Simulation summary

Ba2Ir2Ga2B [C2/m], (001) surface, ending in Ba over Ga / r2SCAN / direction-averaged surface stress (tensile positive) 0.4 N/m
Ge3Sr5 [I4/mcm], (101) face, terminated by half a plane of Sr over Sr and Ge / r2SCAN / direction-averaged surface stress (tensile positive) 0.5 N/m
Co23B6 [Fm-3m], (100) surface, ending in half a plane of Co over B / r2SCAN / direction-averaged surface stress (tensile positive) 1.0 N/m
FNiSb [Pmmn], (010) face, terminated by half a plane of FNiSb over FNiSb / r2SCAN / direction-averaged surface stress (tensile positive) -2.0 N/m
copper manganese arsenide (MnCuAs) [Pnma], (210) face, terminated by As over Mn / r2SCAN / direction-averaged surface stress (tensile positive) 1.9 N/m
orthorhombic tin(II) fluoride, (101) face, terminated by Sn over F / r2SCAN / direction-averaged surface stress (tensile positive) 0.2 N/m
Zr3O [P6322], (0001) surface, ending in half a plane of O over 3 Zr / r2SCAN / direction-averaged surface stress (tensile positive) 0.8 N/m
CuF4Na2 [P2_1/c], (11-1) face, terminated by NaF over F, F, NaF and 2 Cu / r2SCAN / direction-averaged surface stress (tensile positive) 0.0 N/m
Nb3Se4 [P6_3/m], (11-20) face, terminated by half a plane of Se over Nb / r2SCAN / direction-averaged surface stress (tensile positive) 1.6 N/m
LaMgNi4 [F-43m], (110) surface, ending in half a plane of Ni over LaMgNi2 / r2SCAN / direction-averaged surface stress (tensile positive) 1.9 N/m
AgCu2PSe4 [I-42m], (101) surface, ending in half a plane of Ag over Se / r2SCAN / direction-averaged surface stress (tensile positive) -0.6 N/m
M-YTaO4 [C2/c], (010) surface, ending in 2 O over Y / r2SCAN / direction-averaged surface stress (tensile positive) 1.1 N/m
η-N3Ta2, (001) face, terminated by Ta over N / r2SCAN / direction-averaged surface stress (tensile positive) -4.3 N/m
NiO6RuSr [C2], (001) face, terminated by half a plane of Sr over 3 O / r²SCAN+U / direction-averaged surface stress (tensile positive) -1.2 N/m
Cd3Se4Zn [P-43m], (100) face, terminated by half a plane of Cd over 2 Se / r²SCAN+rVV10 / direction-averaged surface stress (tensile positive) 0.1 N/m
GeRhSc [Pnma], (101) face, terminated by Ge over Sc / r2SCAN / direction-averaged surface stress (tensile positive) 0.3 N/m
Y5PTe5 [C2/m], (010) surface, ending in Y5PTe5 over Y5PTe5 / r²SCAN+rVV10 / direction-averaged surface stress (tensile positive) 1.1 N/m
NiPSc [Pnma], (100) face, terminated by Sc over Ni / r2SCAN / direction-averaged surface stress (tensile positive) 0.4 N/m
Ni2Pr2Sn [Immm], (001) face, terminated by Pr over Ni2Sn / r2SCAN / direction-averaged surface stress (tensile positive) 2.2 N/m
AuBaScTe3 [P2_1/m], (100) face, terminated by Au over Te / r²SCAN+rVV10 / direction-averaged surface stress (tensile positive) 0.2 N/m
Ag2O8P2V [P2_1/c], (100) face, terminated by O (out of AgO) over Ag (out of AgO) and OP / r²SCAN+U / direction-averaged surface stress (tensile positive) 1.1 N/m
Pt2Si2Y3 [Cmcm], (010) face, terminated by 2 Y (out of Y2Pt) over Pt (out of Y2Pt) and 2 Si / r2SCAN / direction-averaged surface stress (tensile positive) 0.9 N/m
La2AgP2O [C2/m], (010) surface, ending in La2AgP2O over La2AgP2O / r2SCAN / direction-averaged surface stress (tensile positive) 1.2 N/m
Co5Ni [P-62m], (10-10) face, terminated by 2 Co over CoNi / r2SCAN / direction-averaged surface stress (tensile positive) 1.1 N/m